hexagonal Ta2NbN3 [#174]
functional: DFT-PBE
unit-cell volume (6 atoms): 69.35 Å³

monoclinic AsOF [#14]
functional: HSE06+D3(BJ)
unit-cell volume (12 atoms): 192.9 Å³

cubic GeTe [Fm-3m]
functional: r²SCAN+D4
unit-cell volume (8 atoms): 210.6 Å³
volume per atom: 26.32 Å³

monoclinic CoAlTe [#12]
functional: r²SCAN+rVV10
unit-cell volume (Z = 4): 265.6 Å³

hexagonal YbAuBi [#186]
functional: DFT (r2SCAN)
unit-cell volume: 155.6 Å³
number of atoms in the cell: 6
volume per atom: 25.93 Å³

triclinic ZnIn3AsSe4 [#1]
functional: r²SCAN+rVV10
unit-cell volume: 245.5 Å³
number of formula units Z: 1

α-Ga2O3 [R-3c]
functional: mBEEF
unit-cell volume (hexagonal axes): 293.2 Å³
number of formula units Z: 6

4H-SiC
functional: rev-vdW-DF2
unit-cell volume (Z = 4): 83.69 Å³

Cu6Ge4Si6P12S [I-43m]
functional: r²SCAN+rVV10
unit-cell volume: 1020 Å³
number of atoms in the cell: 58
volume per atom: 17.58 Å³

tetragonal ordered BaRhGe0.5Si0.5 [#99]
functional: r²SCAN+rVV10
unit-cell volume (6 atoms): 167.2 Å³

Ti2TaZrN4 [I4/mmm]
functional: MACE-MPA-0 (machine-learned potential)
unit-cell volume: 170.4 Å³
number of atoms in the cell: 16
volume per atom: 10.65 Å³

Al7InP4As2Sb2 [Cm]
functional: PET-OMAD-S (machine-learned potential)
unit-cell volume: 756.4 Å³
number of atoms in the cell: 32
volume per atom: 23.64 Å³